DFT results

hexagonal ThCd3 in P6_3/mmc by DFT-r2SCAN → density 9.52 g/cm³, decomposition energy (negative if stable) 3 meV/atom, cohesive energy 2.48 eV/atom, density of states at the Fermi energy 0.46 per eV per atom
orthorhombic SrCu2GeSe4 in Ama2 by DFT-r2SCAN (remark: signs depend on the cell's orientation) → second-order NLO tensor element d33 60.1 pm/V, second-order NLO tensor element d32 20.3 pm/V, second-order NLO tensor element d31 -16.3 pm/V
RbScP2S7 in C2 by r²SCAN+rVV10 → ⟨V_Bader⟩(Rb) 28.9 Å3, ⟨V_Bader⟩(Sc) 10.2 Å3, ⟨V_Bader⟩(P) 10.1 Å3, ⟨V_Bader⟩(S) 30.3 Å3
gurimite (barium orthovanadate), Fe incorporated on the vanadium sublattice by r²SCAN with HSE06 band edges (remark: further charges may be stable) → (0/+1) charge transition level above the VBM 2.24 eV, (0/+1) charge transition level below the CBM 3.14 eV, (−1/0) charge transition level above the VBM 2.90 eV, (−1/0) charge transition level below the CBM 2.48 eV